Ag3PbF7 in Cm / HSE06 / theoretical band-gap energy: 1.71 eV